r2SCAN+rVV10 run on botallackite (ClCu2H3O3) finished: CV at 50 K = 28.8 J/(mol K), CV at 100 K = 63.9 J/(mol K), CV at 200 K = 110.7 J/(mol K), CV at 298 K = 140.4 J/(mol K), CV at 600 K = 179.1 J/(mol K), CV at 1000 K = 195.3 J/(mol K)
PBEsol+DMFT run on rock-salt CCr finished: electronic heat capacity coefficient = 9.814 mJ/(mol K²)
r2SCAN, quasi-harmonic to first order, at constant pressure, with the electrons' part, if any run on O4SnZn2 (space group P4122, no. 91) finished: constant-pressure heat capacity Cp at 300 K computed with the r2SCAN functional = 138.6 J/(mol K)
r2SCAN run on Ir3RhSc4 (space group I4/mmm, no. 139) finished: E above hull = 2 meV atom⁻¹, atomization energy per atom = 6.48 eV per atom, electronic density of states at the Fermi level N(EF) = 0.24 per eV per atom, bare Sommerfeld coefficient = 4.40 mJ/(mol K²), ρ_calc = 10.77 g/cm3, formation enthalpy with spin-orbit coupling = -1.099 eV per atom
PBEsol+DMFT run on FeCo2B (space group Pnma), -1% biaxial strain in the (100) plane finished: electronic heat capacity coefficient = 49.24 mJ/(mol K²)
r2SCAN run on MgRh5 (space group Cm, no. 8) finished: E above hull = 67 meV atom⁻¹, atomization energy per atom = 4.94 eV per atom, electronic density of states at the Fermi level N(EF) = 1.17 per eV per atom, bare Sommerfeld coefficient = 16.50 mJ/(mol K²), ρ_calc = 10.61 g/cm3
r2SCAN run on Fe2Pt8Ta (space group C2/m, no. 12) finished: E above hull = 47 meV atom⁻¹, atomization energy per atom = 6.14 eV per atom, electronic density of states at the Fermi level N(EF) = 0.65 per eV per atom, bare Sommerfeld coefficient = 16.7 mJ/(mol K²), ρ_calc = 18.61 g/cm3, formation enthalpy with spin-orbit coupling = -0.420 eV per atom
r2SCAN run on AgAu2Pd4 (space group P1, no. 1) finished: E above hull = 12 meV atom⁻¹, atomization energy per atom = 3.81 eV per atom, electronic density of states at the Fermi level N(EF) = 0.76 per eV per atom, bare Sommerfeld coefficient = 12.53 mJ/(mol K²), ρ_calc = 13.8 g/cm3, formation enthalpy with spin-orbit coupling = -0.086 eV per atom
r2SCAN run on Ge13PRhSi17 (space group P1, no. 1) finished: E above hull = 76 meV atom⁻¹, atomization energy per atom = 4.33 eV per atom, electronic density of states at the Fermi level N(EF) = 0.02 per eV per atom, bare Sommerfeld coefficient = 1.6 mJ/(mol K²), ρ_calc = 3.86 g/cm3
r2SCAN run on AlCMn2 (space group R3m, no. 160) finished: E above hull = 24 meV atom⁻¹, atomization energy per atom = 4.60 eV per atom, electronic density of states at the Fermi level N(EF) = 0.35 per eV per atom, bare Sommerfeld coefficient = 3.32 mJ/(mol K²), ρ_calc = 5.49 g/cm3
r2SCAN run on Co3Pt (space group Pm-3m, no. 221) finished: E above hull = 33 meV atom⁻¹, atomization energy per atom = 5.05 eV per atom, electronic density of states at the Fermi level N(EF) = 0.61 per eV per atom, bare Sommerfeld coefficient = 5.80 mJ/(mol K²), ρ_calc = 12.65 g/cm3, formation enthalpy with spin-orbit coupling = -0.080 eV per atom
PBEsol+DMFT run on InTi2 (space group I4/mmm, no. 139) finished: electronic heat capacity coefficient = 7.611 mJ/(mol K²)